First-principles data

chalcopyrite silver gallium telluride was studied in r²SCAN, where its conventional cell volume equals 491.0 Å³ and its number of formula units Z equals 4.

Within r²SCAN, CaZrAl$_4$ (F$\bar{4}$3m) is found to have a conventional cell volume of 457.7 Å³ and a number of atoms in the cell of 24.

K$_3$HgF$_6$ (P2$_1$/c) was studied in r²SCAN, where its volume of the conventional unit cell equals 366.2 Å³, its number of formula units Z equals 2 and its volume per atom equals 18.31 Å³.

Within r²SCAN, MoRuP2 (P63/mmc) is found to have a unit cell volume of 114.1 Å³ and a number of atoms in the cell of 8.